DFT results

- monoclinic K2BiSbS4 (P2/m, no. 10): DFT-HSE06 computed bandgap 1.6 eV
- Ti2S3 (Cc): DFT-r2SCAN K_0 81 GPa
- Ga2AlVO6 (C2/c): r2SCAN+U m_e*[010] 22 m_0, effective electron mass at 18° to the [10−1] direction 24 m_0
- triclinic SbOF3 (P-1, no. 2), hole-type charge carriers: r2SCAN + SOC (remark: The holes are so heavy that they may hop rather than move in bands, which the calculation assumes) Seebeck coefficient S at T = 900 K and doping concentration 1e+18 cm⁻³ 826 μV/K, Seebeck coefficient S at T = 900 K and doping concentration 1e+19 cm⁻³ 628 μV/K, Seebeck coefficient S at T = 900 K and doping concentration 1e+20 cm⁻³ 430 μV/K, Seebeck coefficient S at T = 900 K and doping concentration 1e+21 cm⁻³ 230 μV/K
- cubic FeSn3Se (Pm-3m, no. 221): DFT-r2SCAN Fe–Sn nearest-neighbor distance 2.44 angstrom, Sn–Se nearest-neighbor distance 3.45 angstrom
- monoclinic LaAcBe2O5(11-2) surface (Cc, no. 9): DFT-r2SCAN (remark: may be polar) surface energy per unit area 1.1 J/m²
- trigonal BaSrAg2As2 (P-3m1, no. 164): DFT-HSE06 computed bandgap 0.6 eV
- rhombohedral Y6IrO12 (R-3, no. 148): r2SCANh computed bandgap 2.0 eV